Simulation summary

Y8S7 (space group Fm-3m) was studied in r2SCAN, where its color coordinate L* equals 82, its a* (CIELAB colour) equals 2, its b* equals 14 and its C* (CIELAB color) equals 14. rhombohedral Pd3Au2Zn2 (space group R-3m, #166) was studied in r2SCAN, where its color coordinate L* equals 81, its a* (CIELAB colour) equals 0.00, its b* equals 4 and its C* (CIELAB color) equals 4. Within r2SCAN, HfBi (space group Cmcm) is found to have a color coordinate L* of 76, an a* (CIELAB colour) of 0.00, a b* of 3 and a C* (CIELAB color) of 3. Within r2SCAN, tetragonal Zr2Ni2Rh4B (space group I4/mmm, #139) is found to have a color coordinate L* of 79, an a* (CIELAB colour) of -1, a b* of -1 and a C* (CIELAB color) of 2.